Computed values

DFT-r2SCAN run on MgHg3Se2Te2 (Cmm2) finished: unit-cell volume (16 atoms) = 508.7 Å³
DFT-r2SCAN run on Hf4C2O (#12) finished: unit-cell volume = 194.3 Å³, number of formula units Z = 2, volume per atom = 13.88 Å³
PET-OMat-S (machine-learned potential) run on Ag4TiTe4 (#121) finished: unit-cell volume (18 atoms) = 541.3 Å³
r²SCAN+rVV10 run on LiTl2TaTe4 (#121) finished: unit-cell volume (Z = 2) = 517.4 Å³